Q: What does r2SCAN+rVV10 give for defect chalcopyrite Ga2HgSe4?
A: The maximum acousto-optical figure of merit n⁶p²/(ρv³) for longitudinal sound waves is 19.39 10⁻¹⁵ s³/kg, the maximum Brillouin figure of merit n⁷p²/(ρv) is 559 10⁻⁹ m² s/kg, the pressure derivative of the average refractive index (dn/dP) is 11.96 10⁻³ per GPa and the maximum stress-optic constant C is 41.27 per TPa.